Calculated properties

In2Al3P2As3 (R3m) was studied in r2SCAN meta-GGA, where its unit cell volume (hexagonal axes) equals 720.2 Å³ and its number of formula units Z equals 3.